Calculated properties

[r2SCAN meta-GGA] La2BeO4 (Pnma): shear modulus = 47 GPa, Young's modulus (Y) = 124 GPa